Calculated properties

compound  space group  system  method  remark  result
Cu2MgSnTe4  I-4  electrons  HSE06 + SOC  -  peak relaxation-time-normalized power factor at 300 K 4.9 ×10¹⁰ W/(m K² s); peak relaxation-time-normalized power factor at 600 K 15 ×10¹⁰ W/(m K² s); peak relaxation-time-normalized power factor at 900 K 29 ×10¹⁰ W/(m K² s)
BrCuTe2  P2_1/c  mobile electrons  r²SCAN + SOC  The undoped crystal's own electrons and holes change the coefficient by 10 μV/K or more up to 10¹⁸ per cm³ at 600 K and up to 10¹⁹ at 900 K, and the second set's often at heavier doping and lower temperature too. Those values hang on the gap, and on giving electrons and holes the same relaxation time. r2SCAN usually makes a gap too narrow. HSE06 gives these bands a gap of 1.25 eV  maximum S²σ/τ at 300 K for abs(S) ≥ 100 μV/K 7.0 ×10¹⁰ W/(m K² s)
skutterudite P3Rh  -  mobile electrons  r²SCAN + SOC  The undoped crystal's own electrons and holes change the coefficient by 10 μV/K or more up to 10²¹ per cm³ at 300 K, up to 10²¹ at 600 K and up to 10²¹ at 900 K, and the second set's often at heavier doping and lower temperature too. Those values hang on the overlap, and on giving electrons and holes the same relaxation time. r2SCAN can close a real gap. HSE06 gives these bands no gap  peak relaxation-time-normalized power factor at 300 K 6.0 ×10¹⁰ W/(m K² s); peak relaxation-time-normalized power factor at 600 K 22 ×10¹⁰ W/(m K² s); peak relaxation-time-normalized power factor at 900 K 34 ×10¹⁰ W/(m K² s)
FLuO3Se  P2_1/m  p-type transport  r²SCAN + SOC  -  peak relaxation-time-normalized power factor at 300 K 15 ×10¹⁰ W/(m K² s); peak relaxation-time-normalized power factor at 600 K 31 ×10¹⁰ W/(m K² s); peak relaxation-time-normalized power factor at 900 K 39 ×10¹⁰ W/(m K² s)
B3O6Sc  C2  p-type transport  r²SCAN + SOC  -  peak relaxation-time-normalized power factor at 300 K 6.4 ×10¹⁰ W/(m K² s); peak relaxation-time-normalized power factor at 600 K 13 ×10¹⁰ W/(m K² s); peak relaxation-time-normalized power factor at 900 K 15 ×10¹⁰ W/(m K² s)
CdGaSbSe  R3m  electrons  r²SCAN + SOC  The undoped crystal's own electrons and holes change the coefficient by 10 μV/K or more up to 10¹⁸ per cm³ at 900 K, and the second set's often at heavier doping and lower temperature too. Those values hang on the gap, and on giving electrons and holes the same relaxation time. r2SCAN usually makes a gap too narrow. HSE06 gives these bands a gap of 0.74 eV  maximum S²σ/τ at 600 K for abs(S) ≥ 100 μV/K 2.6 ×10¹⁰ W/(m K² s)
ZnH4C4O4  C2/c  mobile electrons  HSE06 + SOC  -  peak relaxation-time-normalized power factor at 300 K 15 ×10¹⁰ W/(m K² s); peak relaxation-time-normalized power factor at 600 K 25 ×10¹⁰ W/(m K² s); peak relaxation-time-normalized power factor at 900 K 30 ×10¹⁰ W/(m K² s)
N6Sr  Fddd  p-type transport  r²SCAN + SOC  The holes are so heavy that they may hop rather than move in bands, which the calculation assumes  peak relaxation-time-normalized power factor at 300 K 18 ×10¹⁰ W/(m K² s); peak relaxation-time-normalized power factor at 600 K 24 ×10¹⁰ W/(m K² s); peak relaxation-time-normalized power factor at 900 K 28 ×10¹⁰ W/(m K² s)
Ga2S3  R-3m  electrons  r²SCAN + SOC  The undoped crystal's own electrons and holes change the coefficient by 10 μV/K or more up to 10¹⁸ per cm³ at 600 K and up to 10¹⁹ at 900 K, and the second set's often at heavier doping and lower temperature too. Those values hang on the gap, and on giving electrons and holes the same relaxation time. r2SCAN usually makes a gap too narrow  peak relaxation-time-normalized power factor at 300 K 7.4 ×10¹⁰ W/(m K² s); peak relaxation-time-normalized power factor at 600 K 21 ×10¹⁰ W/(m K² s); peak relaxation-time-normalized power factor at 900 K 40 ×10¹⁰ W/(m K² s)
Ga3AlN4  Cm  holes  r²SCAN + SOC  -  peak relaxation-time-normalized power factor at 300 K 15 ×10¹⁰ W/(m K² s); peak relaxation-time-normalized power factor at 600 K 42 ×10¹⁰ W/(m K² s); peak relaxation-time-normalized power factor at 900 K 68 ×10¹⁰ W/(m K² s)
Bi2SSr4  Cmce  p-type transport  r²SCAN + SOC  The undoped crystal's own electrons and holes change the coefficient by 10 μV/K or more up to 10¹⁸ per cm³ at 900 K, and the second set's often at heavier doping and lower temperature too. Those values hang on the gap, and on giving electrons and holes the same relaxation time. r2SCAN usually makes a gap too narrow. HSE06 gives these bands a gap of 0.62 eV  maximum S²σ/τ at 300 K for abs(S) ≥ 100 μV/K 2.4 ×10¹⁰ W/(m K² s)
Sr3CaO4  Cmmm  holes  HSE06 + SOC  -  peak relaxation-time-normalized power factor at 300 K 39 ×10¹⁰ W/(m K² s); peak relaxation-time-normalized power factor at 600 K 94 ×10¹⁰ W/(m K² s); peak relaxation-time-normalized power factor at 900 K 120 ×10¹⁰ W/(m K² s)
AgGaMg2Te4  I-42m  p-type transport  HSE06 + SOC  -  peak relaxation-time-normalized power factor at 300 K 6.7 ×10¹⁰ W/(m K² s); peak relaxation-time-normalized power factor at 600 K 19 ×10¹⁰ W/(m K² s); peak relaxation-time-normalized power factor at 900 K 31 ×10¹⁰ W/(m K² s)
BeCdSi2As4  I-4  electrons  r²SCAN + SOC  -  maximum S²σ/τ at 300 K for abs(S) ≥ 100 μV/K 16 ×10¹⁰ W/(m K² s)
CaIn4Ir  Pmma  p-type transport  HSE06 + SOC  -  peak relaxation-time-normalized power factor at 300 K 0.023 ×10¹⁰ W/(m K² s); peak relaxation-time-normalized power factor at 600 K 0.069 ×10¹⁰ W/(m K² s); peak relaxation-time-normalized power factor at 900 K 0.16 ×10¹⁰ W/(m K² s)
Ge5Ru3Y2  Ibam  mobile electrons  HSE06 + SOC  -  peak relaxation-time-normalized power factor at 300 K 5.1 ×10¹⁰ W/(m K² s); peak relaxation-time-normalized power factor at 600 K 3.2 ×10¹⁰ W/(m K² s); peak relaxation-time-normalized power factor at 900 K 0.86 ×10¹⁰ W/(m K² s)